Calculations on AgBiZnF6 [P-31c] with r2SCAN yield an average electron effective mass of 1.10 m₀.
With r2SCAN, we obtain for OsSbTe [P21/c] an average electron effective mass of 1.40 m₀.
With PBEsol, we obtain for Hf2RuPdP2 [Ama2] (remark: doubtful: two programs disagree under PBEsol) an average electron effective mass of 0.39 m₀.
With r²SCAN+U+rVV10, we obtain for C14H28CoN2O12 [P-1] an average electron effective mass of 26.00 m₀.
Calculations on TlAgSe [P4/nmm] with BEEF-vdW yield an average electron effective mass of 0.17 m₀.
Calculations on MnH2I2 [C2/m] with r²SCAN+U+rVV10 yield an average electron effective mass of 1.20 m₀.
With r2SCAN, we obtain for Mg2Si2AsP3 [C2] an average electron effective mass of 0.36 m₀.
With rev-vdW-DF2, we obtain for orthorhombic GeS [Pnma] an average electron effective mass of 0.26 m₀.
Calculations on C13H10BrN3O2 [P-1] with r²SCAN+rVV10 yield an average electron effective mass of 7.00 m₀.
With mTASK, we obtain for Na2Ga2OSe3 [C2] an average electron effective mass of 0.49 m₀.
Calculations on K2CuGeBr5 [Cmc21] with r²SCAN+rVV10 yield an average electron effective mass of 0.68 m₀.
With r²SCAN+rVV10, we obtain for C6H8CdN10S2 [P21/c] an average electron effective mass of 3.80 m₀.
With r²SCAN+D4, we obtain for C22H14N2O2S [C2/c] (biaxially strained by +1.6% in the (100) plane, cell otherwise fixed) (remark: doubtful) an average electron effective mass of 4.12 m₀.
With r2SCAN, we obtain for Li2Ag2HgF6 [C2/m] an average electron effective mass of 0.53 m₀.
Calculations on Cd3S2Te [Cm] ((001) in-plane biaxial strain of +1.5%) with PBEsol yield an average electron effective mass of 0.08 m₀.
Calculations on CoAsTe [Pbca] with r2SCAN yield an average electron effective mass of 1.10 m₀.
Calculations on C5FeO5 [C2/c] ((001) in-plane biaxial strain of -2%) with rVV10 (remark: doubtful) yield an average electron effective mass of 4.96 m₀.
With r²SCAN+rVV10, we obtain for C13H20O2 [Cc] an average electron effective mass of 7.60 m₀.
With r2SCAN, we obtain for Ti3Sn7O20 [Cmmm] an average electron effective mass of 2.00 m₀.
Calculations on CaAl2Si2O8 [P-3] with r2SCAN yield an average electron effective mass of 0.47 m₀.
Calculations on KRhO2 [P-3m1] with OFR2 yield an average electron effective mass of 1.04 m₀.
Calculations on RbBiSiS4 [P21/c] with r²SCAN+rVV10 yield an average electron effective mass of 0.61 m₀.
Calculations on RbLaHgSe3 [Cmcm] with r²SCAN+rVV10 yield an average electron effective mass of 0.27 m₀.
Calculations on langbeinite-type K2Zn2Be3F12 with r2SCAN yield an average electron effective mass of 0.60 m₀.
Calculations on Ag2CdSiS2Se2 [C2] ((001) in-plane biaxial strain of +0.8%) with PBEsol yield an average electron effective mass of 0.12 m₀.
Calculations on GaPbO3 [P-31m] with TASK yield an average electron effective mass of 0.12 m₀.
Calculations on TiSnS4 [I-4] (1 + 1 superlattice) with PBEsol yield an average electron effective mass of 0.65 m₀.
Calculations on C4F6 [R-3m] (pressure: 1.5 GPa) with LDA (remark: doubtful) yield an average electron effective mass of 3.49 m₀.
Calculations on Mg2C3 [Pnnm] with r2SCAN yield an average electron effective mass of 0.56 m₀.
Calculations on LaYCu2S2Te2 [Pc] with PBEsol yield an average electron effective mass of 0.33 m₀.
With r2SCAN, we obtain for Ca2AgFeO3Se [P4/nmm] an average electron effective mass of 12.00 m₀.
With SG4, we obtain for Ga2Al3As5 [R3m] an average electron effective mass of 0.07 m₀.